First-principles data

Crystal	Space group	Method	Remark	Result
NbV₂As₃	Pmc2₁, orthorhombic	DFT (r2SCAN)	-	E_above_hull 57 meV per atom; cohesive energy (E_coh) 4.71 eV atom⁻¹; DOS(EF) 0.18 per eV per atom; γ_band 2.52 mJ/(mol K²); density ρ 7.07 g/cm^3
Sc₂Zn₁₅In₂	R-3m, rhombohedral	DFT (r2SCAN)	-	E_above_hull 38 meV per atom; cohesive energy (E_coh) 2.01 eV atom⁻¹; DOS(EF) 0.23 per eV per atom; γ_band 10.3 mJ/(mol K²); density ρ 7.15 g/cm^3
Bi₂CuIrO₆	P2₁/c, monoclinic	DFT (r2SCAN)	-	E_above_hull 103 meV per atom; cohesive energy (E_coh) 4.26 eV atom⁻¹; DOS(EF) 0.26 per eV per atom; γ_band 6.1 mJ/(mol K²); density ρ 10.16 g/cm^3; formation energy with SOC -0.917 eV atom⁻¹
Tb₃Cu₄Sn₄	Immm, orthorhombic	DFT (r2SCAN)	4f levels left out	E_above_hull 0.0 meV per atom; DOS(EF) 0.19 per eV per atom; γ_band 5.0 mJ/(mol K²); density ρ 8.84 g/cm^3; formation energy with SOC -0.577 eV atom⁻¹
Ba₂Pd₂Au₁₅	R-3m, rhombohedral	DFT (r2SCAN)	-	E_above_hull 19 meV per atom; cohesive energy (E_coh) 3.67 eV atom⁻¹; DOS(EF) 0.28 per eV per atom; γ_band 12.3 mJ/(mol K²); density ρ 14.98 g/cm^3; formation energy with SOC -0.330 eV atom⁻¹
BaSr3In3	R-3m	DFT (r2SCAN)	-	E_above_hull 66 meV per atom; cohesive energy (E_coh) 2.53 eV atom⁻¹; DOS(EF) 0.78 per eV per atom; γ_band 12.88 mJ/(mol K²); density ρ 4.49 g/cm^3
ScCoGa	P-62m, hexagonal	DFT (r2SCAN)	-	E_above_hull 77 meV per atom; cohesive energy (E_coh) 4.30 eV atom⁻¹; DOS(EF) 0.58 per eV per atom; γ_band 4.08 mJ/(mol K²); density ρ 6.23 g/cm^3
VFeNiAl	F-43m, cubic	DFT (r2SCAN)	-	E_above_hull 61 meV per atom; cohesive energy (E_coh) 4.73 eV atom⁻¹; DOS(EF) 0.19 per eV per atom; γ_band 1.80 mJ/(mol K²); density ρ 6.76 g/cm^3